Computed values

At the r²SCAN+rVV10 level, Cs2LiScAu6 (Fm-3m) shows a cell volume of 1093 Å³ and a number of atoms in the cell of 40.

According to r2SCAN, LaGe (No. 62) has a cell volume (8 atoms) of 216.1 Å³.

According to r²SCAN+U, NiSeO₂ (No. 6) has a cell volume (Z = 2) of 106.8 Å³ and a volume per atom of 13.35 Å³.

At the r²SCAN+rVV10 level, PbHg₆Al₈Te₂₀ (No. 1) shows a cell volume (35 atoms) of 1146 Å³.

According to LDA, Sn₂OH₂ (No. 12) has a cell volume (20 atoms) of 298.6 Å³.

At the MACE-MPA-0 (machine-learned potential) level, Cu₂ScGaS₄ (No. 82) shows a cell volume (Z = 2) of 325.2 Å³ and a volume per atom of 20.33 Å³.

According to HSE03+SOC, HfMn₃CuZn (No. 160) has a cell volume (hexagonal axes) of 235.0 Å³ and a number of formula units Z of 3.

According to vdW-DF-cx, sulvanite Cu3VS4 (P-43m) has a cell volume of 151.4 Å³ and a number of formula units Z of 1.

According to r2SCAN, Mg₅S₃Te₂ (No. 44) has a cell volume of 531.4 Å³ and a number of formula units Z of 2.

At the r2SCAN level, Cu₃Al₂ (No. 63) shows a cell volume of 250.8 Å³ and a number of atoms in the cell of 20.

At the r2SCAN level, Rb₂ZrF₆ (No. 164) shows a cell volume (9 atoms) of 155.2 Å³ and a volume per atom of 17.24 Å³.

At the HSE06 level, ZrTaRu₂ (No. 123) shows a cell volume (4 atoms) of 65.48 Å³ and a volume per atom of 16.37 Å³.

According to r2SCAN, TiNi3-type ThPd₃ (No. 194) has a cell volume (16 atoms) of 296.2 Å³ and a volume per atom of 18.51 Å³.

According to r²SCANh, LiBe₂AlO₄ (No. 166) has a cell volume (hexagonal axes, 24 atoms) of 177.8 Å³.

At the r²SCAN+U level, Fe2B2O5 (P-1) shows a cell volume of 182.3 Å³ and a number of atoms in the cell of 18.

At the PET-OMat-S (machine-learned potential) level, Ti₄CN₃ (No. 221) shows a cell volume (Z = 1) of 77.99 Å³.